DFT results

- Ga₂Ni₆Ho₃ in Im3̄m: r²SCAN cell volume V 679.8 Å³, number of formula units Z 4
- Pd₂PtGe₄ in R3̄m: r²SCAN cell volume (hexagonal axes, Z = 3) 367.6 Å³, volume per atom 17.51 Å³
- Sn₂CaSrO₆ in Pmc2₁: SevenNet-l3i5 (machine-learned potential) unit cell volume (20 atoms) 266.8 Å³
- CdCu₂Sr₂O₂Se₂ in I4/mmm: GGA-PBEsol unit cell volume 317.6 Å³, number of formula units Z 2
- Ga₂In₂S₃Te in Pm: r²SCAN unit-cell volume 201.0 Å³, number of atoms in the cell 8, volume per atom 25.12 Å³
- LuYLi₆As₄ in C2/m: PET-OMat-S (machine-learned potential) volume of the unit cell 415.3 Å³, number of atoms in the cell 24, volume per atom 17.31 Å³
- cesium tetrabromozincate in Pnma: r2SCAN+rVV10 unit cell volume (28 atoms) 1029 Å³
- CuIr in P4/mmm: GGA-PBE unit cell volume (2 atoms) 26.93 Å³, volume per atom 13.47 Å³
- perovskite cesium cadmium fluoride: PET-MAD-S 1.6 (machine-learned potential) cell volume V 89.47 Å³, number of formula units Z 1
- GaTiSi in Cmcm: GGA-PBEsol unit cell volume 176.2 Å³, number of formula units Z 4
- 2D layered perovskite cesium antimony iodide: HSEsol unit cell volume (14 atoms) 628.6 Å³, volume per atom 44.90 Å³
- Nb2Ru3Sn2 in R3m: LDA cell volume V (hexagonal axes) 357.8 Å³, number of atoms in the cell 21
- Hf₂LaKO₆ in Amm2: r²SCAN cell volume V 277.7 Å³, number of atoms in the cell 20
- UIrGa5 in P4/mmm: r²SCAN volume of the unit cell 126.5 Å³, number of formula units Z 1, volume per atom 18.07 Å³
- ZnYCsSe₃ in Cmcm: r2SCAN0 volume of the conventional unit cell 731.0 Å³, number of atoms in the cell 24
- WSeBr₄ in P1̄: r2SCAN+rVV10 volume of the conventional unit cell (12 atoms) 353.8 Å³, volume per atom 29.48 Å³
- InB₄Sb₅ in R3m: rev-vdW-DF2 cell volume V (hexagonal axes, 30 atoms) 642.2 Å³
- Al₄NiAg₂ in R3̄m: vdW-DF3-opt2 volume of the conventional unit cell (hexagonal axes) 335.3 Å³, number of formula units Z 3
- TiGeTe4 in Cmc21: vdW-DF3-opt2 unit cell volume (Z = 4) 665.3 Å³
- PbFCl-type LaOI in P4/nmm: GGA-PBE unit cell volume (6 atoms) 176.2 Å³
- GST124 in C2/m: r2SCAN+rVV10 unit cell volume 443.2 Å³, number of formula units Z 2, volume per atom 31.66 Å³
- GaMn₂Ge in Fm3̄m: PET-OMat-S (machine-learned potential) unit cell volume 206.6 Å³, number of formula units Z 4
- CeNF in P4/nmm: r²SCAN volume of the unit cell 87.78 Å³, number of atoms in the cell 6, volume per atom 14.63 Å³
- Al₂CuPtRu₂ in C2: HSE03+SOC unit cell volume (Z = 2) 163.3 Å³
- Co₂Fe₃ in I4/mmm: PET-OMat-S (machine-learned potential) cell volume V (Z = 2) 115.1 Å³
- Pd₃Pt₄Si in I4/mmm: HSE volume of the conventional unit cell (16 atoms) 233.6 Å³, volume per atom 14.60 Å³
- beta-cristobalite silica in I4̄2d: GGA-PBEsol unit cell volume (Z = 4) 184.0 Å³
- SiRu in R3̄m: PW91 unit cell volume (hexagonal axes) 80.93 Å³, number of formula units Z 3, volume per atom 13.49 Å³
- HgCdSTe in P3m1: revPBE unit-cell volume 130.5 Å³, number of atoms in the cell 4
- Rb2GdScO4 in P2/c: r2SCAN+rVV10 unit-cell volume 255.0 Å³, number of formula units Z 2
- AlGa₅N₆ in P3m1: r2SCAN+SOC volume of the conventional unit cell 134.7 Å³, number of formula units Z 1
- TaPb₂FeO₆ in Fm3̄m: MACE-MPA-0 (machine-learned potential) conventional cell volume 532.4 Å³, number of atoms in the cell 40